Simulation summary

## antiperovskite Sr3SnO (Pm-3m, #221), -1.6% uniaxial strain along [001]
optPBE-vdW results
lowest optical phonon at the zone centre (negative if imaginary): 80.17 cm⁻¹

## zinc-blende Si0.5Ge0.5, +3.6% uniaxial strain along [001], other dimensions held
Tersoff (force field) results
lowest optical phonon at the zone centre (negative if imaginary): 413.4 cm⁻¹

## FrInTe2 (P6_3/mmc, #194), on the lattice of FrLuTe2
r²SCAN results
lowest optical phonon at the zone centre (negative if imaginary): 23.72 cm⁻¹

## ordered In0.5Ga0.5S (R3m, #160)
SevenNet-l3i5+D3(BJ) (machine-learned potential) results
lowest optical phonon at the zone centre (negative if imaginary): 47.02 cm⁻¹

## TiTe2 (P63mc), +4.5% biaxial strain in the (0001) plane, other dimensions held
rVV10 results
lowest optical phonon at the zone centre (negative if imaginary): 14.00 cm⁻¹

## YFCl2 (P6_3/mmc, #194)
rVV10 results
lowest optical phonon at the zone centre (negative if imaginary): 26.66 cm⁻¹

## In2Al5As4Bi3 (R3m, #160), -1.6% uniaxial strain along [1-100]
GGA-PBEsol results
lowest optical phonon at the zone centre (negative if imaginary): 15.17 cm⁻¹

## HfZrPtS6 (P3m1, #156), +2.25% biaxial strain in the (0001) plane
rVV10 results
lowest optical phonon at the zone centre (negative if imaginary): 23.28 cm⁻¹

## Mg2HgBN3 (P6_3/mmc, #194)
GGA-PBEsol results
lowest optical phonon at the zone centre (negative if imaginary): 22.85 cm⁻¹

## Ti2Sn (I4/mmm, #139), +2.4% shear strain between [001] and [100]
PET-OMAD-S (machine-learned potential) results
lowest optical phonon at the zone centre (negative if imaginary): 184.8 cm⁻¹

## C6Br4O6Ru2 (C2/m, #12), at 2 GPa
rVV10 results
lowest optical phonon at the zone centre (negative if imaginary): 32.54 cm⁻¹

## CuNiSn4 (R-3m, #166)
HISS results
lowest optical phonon at the zone centre (negative if imaginary): 67.23 cm⁻¹

## trigonal Li2ZrF6
GGA-PBEsol results
lowest optical phonon at the zone centre (negative if imaginary): 161.4 cm⁻¹
mean electronic relative permittivity: 2.371
long-wavelength refractive index (mean over directions): 1.540
birefringence (extraordinary less ordinary index): 0.011

## ZrMnCoGe (F-43m, #216), -1.5% biaxial strain in the (001) plane
r²SCAN results
lowest optical phonon at the zone centre (negative if imaginary): 195.3 cm⁻¹

## ordered TaCuSiAs0.5P0.5 (P4mm, #99)
PET-OMat-S (machine-learned potential) results
lowest optical phonon at the zone centre (negative if imaginary): 59.59 cm⁻¹

## PbO2 (I4_1/amd, #141), +3% biaxial strain in the (100) plane
GGA-PBEsol results
lowest optical phonon at the zone centre (negative if imaginary): 71.92 cm⁻¹

## GaAl5As6 (Pmm2, #25), +2.4% biaxial strain in the (001) plane, other dimensions held
GGA-PBEsol results
lowest optical phonon at the zone centre (negative if imaginary): 63.34 cm⁻¹

## K2AgI2Br (Immm, #71)
r²SCAN results
lowest optical phonon at the zone centre (negative if imaginary): -52.26 cm⁻¹
mean electronic relative permittivity: 3.309
long-wavelength refractive index (mean over directions): 1.819

## ordered ScSi0.5Ge0.5S3 (R3, #146)
HSE06+D3(BJ) results
lowest optical phonon at the zone centre (negative if imaginary): 108.2 cm⁻¹

## Ir7Cd (Fm-3m, #225)
GGA-PBEsol results
lowest optical phonon at the zone centre (negative if imaginary): 69.39 cm⁻¹
electron-phonon coupling constant λ: 0.470
electrons' mean free path at 300 K: 5.920 nm

## ordered Na2AgP0.5Sb0.5 (Amm2, #38)
GGA-PBEsol results
lowest optical phonon at the zone centre (negative if imaginary): 60.25 cm⁻¹

## LaAg4In (Cmmm, #65)
HSE03 results
lowest optical phonon at the zone centre (negative if imaginary): 36.33 cm⁻¹

## Hg3Zn2Te5 (R3m)
Stillinger-Weber (force field) results
lowest optical phonon at the zone centre (negative if imaginary): 22.95 cm⁻¹

## Zn3SeTe2 (Pmm2, #25)
PET-MAD-S 1.6 (machine-learned potential) results
lowest optical phonon at the zone centre (negative if imaginary): 40.95 cm⁻¹
mean lattice thermal conductivity at 300 K: 11.98 W/(m K)
mean lattice thermal conductivity at 300 K with a single isotope of each element: 12.42 W/(m K)

## AlY2LuO6 (P3m1, #156)
GGA-PBEsol results
lowest optical phonon at the zone centre (negative if imaginary): -31.21 cm⁻¹
mean electronic relative permittivity: 4.575
long-wavelength refractive index (mean over directions): 2.139
birefringence (extraordinary less ordinary index): -0.064

## ordered Cd0.5Zn0.5Sn0.5Ge0.5Se2 (Pm, #6)
GGA-PBEsol results
lowest optical phonon at the zone centre (negative if imaginary): 42.59 cm⁻¹

## Cs2NaAlCl6 (Fm-3m, #225)
r2SCAN+D3(BJ) results
lowest optical phonon at the zone centre (negative if imaginary): 58.54 cm⁻¹
mean electronic relative permittivity: 2.767
long-wavelength refractive index (mean over directions): 1.663
birefringence (extraordinary less ordinary index): 0.000

## Cu2HgTiS4 (I-42m, #121)
PET-OMAD-S (machine-learned potential) results
lowest optical phonon at the zone centre (negative if imaginary): 48.81 cm⁻¹

## HfFeIrGa (F-43m)
MACE-MPA-0 (machine-learned potential) results
lowest optical phonon at the zone centre (negative if imaginary): 150.8 cm⁻¹

## MoAs (P4/nmm), on the lattice of MoSi
PET-OMAD-S (machine-learned potential) results
lowest optical phonon at the zone centre (negative if imaginary): 159.8 cm⁻¹

## AlGaS5 (I-4, #82)
r²SCAN results
lowest optical phonon at the zone centre (negative if imaginary): -69.94 cm⁻¹
mean electronic relative permittivity: 7.422
long-wavelength refractive index (mean over directions): 2.724
birefringence (extraordinary less ordinary index): -0.638

## ZrSn2S3Se3 (P3m1, #156), +1.5% uniaxial strain along [11-20]
r2SCAN+D3(BJ) results
lowest optical phonon at the zone centre (negative if imaginary): 20.41 cm⁻¹